Calculated properties

Q: What does r2SCAN give for monoclinic CuYC in C2/m, monoclinic?
A: The yttrium 4d density of states at the Fermi energy per eV per yttrium atom is 0.58, the copper 3d density of states at the Fermi energy per eV per copper atom is 0.073 and the carbon 2p density of states at the Fermi energy per eV per carbon atom is 0.27.

Task: estimate the r2SCAN result for orthorhombic Pt2LuSi in Pnma, orthorhombic.
Answer: lutetium 5d density of states at the Fermi energy per eV per lutetium atom 0.43, lutetium 4f density of states at the Fermi energy per eV per lutetium atom 0.002, platinum 5d density of states at the Fermi energy per eV per platinum atom 0.16 and silicon 3p density of states at the Fermi energy per eV per silicon atom 0.25

Q: What does r2SCAN give for Y3ScP4 in P2/c?
A: The yttrium 4d density of states at the Fermi energy per eV per yttrium atom is 0.083, the scandium 3d density of states at the Fermi energy per eV per scandium atom is 0.078 and the phosphorus 3p density of states at the Fermi energy per eV per phosphorus atom is 0.073.

Q: What does r2SCAN give for orthorhombic SnNi2Tb6 in Immm, orthorhombic?
A: The terbium 5d density of states at the Fermi energy per eV per terbium atom is 0.89, the nickel 3d density of states at the Fermi energy per eV per nickel atom is 0.41, the tin 5s density of states at the Fermi energy per eV per tin atom is 0.034 and the tin 5p density of states at the Fermi energy per eV per tin atom is 0.29.

Task: estimate the r2SCAN result for orthorhombic InZn2Sr in Pmma, orthorhombic.
Answer: strontium 4d density of states at the Fermi energy per eV per strontium atom 0.54, zinc 3d density of states at the Fermi energy per eV per zinc atom 0.009, indium 5s density of states at the Fermi energy per eV per indium atom 0.051 and indium 5p density of states at the Fermi energy per eV per indium atom 0.65

Task: estimate the r2SCAN result for monoclinic Cu3Se2S in Cc, monoclinic.
Answer: copper 3d density of states at the Fermi energy per eV per copper atom 0.58, selenium 4p density of states at the Fermi energy per eV per selenium atom 1.06 and sulfur 3p density of states at the Fermi energy per eV per sulfur atom 0.81

Q: What does r2SCAN give for monoclinic ZrHf4Sc4 in C2/m, monoclinic?
A: The scandium 3d density of states at the Fermi energy per eV per scandium atom is 0.82, the hafnium 5d density of states at the Fermi energy per eV per hafnium atom is 0.81 and the zirconium 4d density of states at the Fermi energy per eV per zirconium atom is 0.66.

Task: estimate the r2SCAN+rVV10 result for tetragonal Sn2InBiTe4 in I-4m2, tetragonal.
Answer: tellurium 5s density of states at the Fermi energy per eV per tellurium atom 0.019 and tellurium 5p density of states at the Fermi energy per eV per tellurium atom 0.11

Q: What does r2SCAN give for Ti6PtBi2 in P-62m?
A: The titanium 3d density of states at the Fermi energy per eV per titanium atom is 0.85, the platinum 5d density of states at the Fermi energy per eV per platinum atom is 0.14, the bismuth 6s density of states at the Fermi energy per eV per bismuth atom is 0.004 and the bismuth 6p density of states at the Fermi energy per eV per bismuth atom is 0.048.

Q: What does r2SCAN give for orthorhombic Mo5W6Ta in Immm, orthorhombic?
A: The tantalum 5d density of states at the Fermi energy per eV per tantalum atom is 0.28, the tungsten 5d density of states at the Fermi energy per eV per tungsten atom is 0.31 and the molybdenum 4d density of states at the Fermi energy per eV per molybdenum atom is 0.40.

Q: What does r2SCAN give for tetragonal AgRh4Sr2Sb3 in P-4m2, tetragonal?
A: The strontium 4d density of states at the Fermi energy per eV per strontium atom is 0.43, the rhodium 4d density of states at the Fermi energy per eV per rhodium atom is 0.76, the silver 4d density of states at the Fermi energy per eV per silver atom is 0.11, the antimony 5s density of states at the Fermi energy per eV per antimony atom is 0.044 and the antimony 5p density of states at the Fermi energy per eV per antimony atom is 0.57.

Q: What does r2SCAN give for monoclinic AlCoY3 in C2/m, monoclinic?
A: The yttrium 4d density of states at the Fermi energy per eV per yttrium atom is 0.69, the cobalt 3d density of states at the Fermi energy per eV per cobalt atom is 0.56 and the aluminum 3p density of states at the Fermi energy per eV per aluminum atom is 0.31.

Q: What does r2SCAN+rVV10 give for monoclinic Hg3TlSe2 in C2/m, monoclinic?
A: The thallium 6s density of states at the Fermi energy per eV per thallium atom is 0.001, the thallium 6p density of states at the Fermi energy per eV per thallium atom is 0.004, the mercury 5d density of states at the Fermi energy per eV per mercury atom is 0.00 and the selenium 4p density of states at the Fermi energy per eV per selenium atom is 0.003.

Q: What does r2SCAN give for tetragonal Zn2AuSc2 in I4mm, tetragonal?
A: The scandium 3d density of states at the Fermi energy per eV per scandium atom is 0.82, the gold 5d density of states at the Fermi energy per eV per gold atom is 0.031 and the zinc 3d density of states at the Fermi energy per eV per zinc atom is 0.011.

Task: estimate the r2SCAN result for ScPSe in Pnma.
Answer: scandium 3d density of states at the Fermi energy per eV per scandium atom 0.032, phosphorus 3p density of states at the Fermi energy per eV per phosphorus atom 0.036 and selenium 4p density of states at the Fermi energy per eV per selenium atom 0.029

Task: estimate the r2SCAN+rVV10 result for hexagonal Bi5HfLa3 in P63/mcm, hexagonal.
Answer: lanthanum 5d density of states at the Fermi energy per eV per lanthanum atom 0.23, lanthanum 4f density of states at the Fermi energy per eV per lanthanum atom 0.080, hafnium 5d density of states at the Fermi energy per eV per hafnium atom 0.42, bismuth 6s density of states at the Fermi energy per eV per bismuth atom 0.009 and bismuth 6p density of states at the Fermi energy per eV per bismuth atom 0.31

Task: estimate the r2SCAN result for tetragonal Ga4InAg3La2 in P-4m2, tetragonal.
Answer: gallium 4p density of states at the Fermi energy per eV per gallium atom 0.34

Q: What does r2SCAN give for Ti8MnAl2 in Immm?
A: The titanium 3d density of states at the Fermi energy per eV per titanium atom is 0.77, the manganese 3d density of states at the Fermi energy per eV per manganese atom is 0.27 and the aluminum 3p density of states at the Fermi energy per eV per aluminum atom is 0.18.

Task: estimate the r2SCAN result for tetragonal Al3Au4Mg in I4/mmm, tetragonal.
Answer: gold 5d density of states at the Fermi energy per eV per gold atom 0.063 and aluminum 3p density of states at the Fermi energy per eV per aluminum atom 0.23

Task: estimate the r2SCAN+rVV10 result for Th3P4-type La3Te4.
Answer: lanthanum 5d density of states at the Fermi energy per eV per lanthanum atom 1.37, lanthanum 4f density of states at the Fermi energy per eV per lanthanum atom 0.40, tellurium 5s density of states at the Fermi energy per eV per tellurium atom 0.021 and tellurium 5p density of states at the Fermi energy per eV per tellurium atom 0.10

Q: What does r2SCAN give for B19 AuCd in Pmma?
A: The gold 5d density of states at the Fermi energy per eV per gold atom is 0.049 and the cadmium 4d density of states at the Fermi energy per eV per cadmium atom is 0.005.

Task: estimate the r2SCAN result for cubic RuFe4Mn in F-43m, cubic.
Answer: manganese 3d density of states at the Fermi energy per eV per manganese atom 0.32, iron 3d density of states at the Fermi energy per eV per iron atom 0.73 and ruthenium 4d density of states at the Fermi energy per eV per ruthenium atom 0.74

Q: What does r2SCAN give for orthorhombic SnAg2Ca in Pmmn, orthorhombic?
A: The calcium 3d density of states at the Fermi energy per eV per calcium atom is 0.25, the silver 4d density of states at the Fermi energy per eV per silver atom is 0.030, the tin 5s density of states at the Fermi energy per eV per tin atom is 0.019 and the tin 5p density of states at the Fermi energy per eV per tin atom is 0.28.

Task: estimate the r2SCAN result for tetragonal Ir5HfY4 in P4/mmm, tetragonal.
Answer: yttrium 4d density of states at the Fermi energy per eV per yttrium atom 0.17, hafnium 5d density of states at the Fermi energy per eV per hafnium atom 0.37 and iridium 5d density of states at the Fermi energy per eV per iridium atom 0.35

Q: What does r2SCAN give for orthorhombic HfCuLa2S5 in Cmc21, orthorhombic?
A: The lanthanum 5d density of states at the Fermi energy per eV per lanthanum atom is 0.36, the lanthanum 4f density of states at the Fermi energy per eV per lanthanum atom is 0.12, the copper 3d density of states at the Fermi energy per eV per copper atom is 0.016, the hafnium 5d density of states at the Fermi energy per eV per hafnium atom is 0.37 and the sulfur 3p density of states at the Fermi energy per eV per sulfur atom is 0.033.

Task: estimate the r2SCAN result for La3Pt2P4 in C2/m.
Answer: lanthanum 5d density of states at the Fermi energy per eV per lanthanum atom 0.70, lanthanum 4f density of states at the Fermi energy per eV per lanthanum atom 0.085, platinum 5d density of states at the Fermi energy per eV per platinum atom 0.15 and phosphorus 3p density of states at the Fermi energy per eV per phosphorus atom 0.13

Q: What does r2SCAN give for monoclinic Mo2ZrScC3 in Cm, monoclinic?
A: The scandium 3d density of states at the Fermi energy per eV per scandium atom is 0.34, the zirconium 4d density of states at the Fermi energy per eV per zirconium atom is 0.44, the molybdenum 4d density of states at the Fermi energy per eV per molybdenum atom is 0.57 and the carbon 2p density of states at the Fermi energy per eV per carbon atom is 0.14.

Task: estimate the r2SCAN result for Sr2InGeS5 in Cmc21.
Answer: strontium 4d density of states at the Fermi energy per eV per strontium atom 0.019, indium 5s density of states at the Fermi energy per eV per indium atom 0.10, indium 5p density of states at the Fermi energy per eV per indium atom 0.010, germanium 4s density of states at the Fermi energy per eV per germanium atom 0.091, germanium 4p density of states at the Fermi energy per eV per germanium atom 0.055 and sulfur 3p density of states at the Fermi energy per eV per sulfur atom 0.036

Q: What does r2SCAN give for rhombohedral Al8Cu6Mg in R-3, rhombohedral?
A: The copper 3d density of states at the Fermi energy per eV per copper atom is 0.067 and the aluminum 3p density of states at the Fermi energy per eV per aluminum atom is 0.27.

Q: What does r2SCAN give for tetragonal Al3InZn4Ba2 in P-4m2, tetragonal?
A: The barium 5d density of states at the Fermi energy per eV per barium atom is 0.68, the zinc 3d density of states at the Fermi energy per eV per zinc atom is 0.013, the indium 5s density of states at the Fermi energy per eV per indium atom is 0.052, the indium 5p density of states at the Fermi energy per eV per indium atom is 0.42 and the aluminum 3p density of states at the Fermi energy per eV per aluminum atom is 0.58.

Q: What does r2SCAN give for hexagonal In3Pt3La in P63/m, hexagonal?
A: The lanthanum 5d density of states at the Fermi energy per eV per lanthanum atom is 0.63, the lanthanum 4f density of states at the Fermi energy per eV per lanthanum atom is 0.080, the platinum 5d density of states at the Fermi energy per eV per platinum atom is 0.26, the indium 5s density of states at the Fermi energy per eV per indium atom is 0.094 and the indium 5p density of states at the Fermi energy per eV per indium atom is 0.43.

Q: What does r2SCAN give for YAu4Zn2 in I4/mmm?
A: The yttrium 4d density of states at the Fermi energy per eV per yttrium atom is 0.89, the gold 5d density of states at the Fermi energy per eV per gold atom is 0.066 and the zinc 3d density of states at the Fermi energy per eV per zinc atom is 0.006.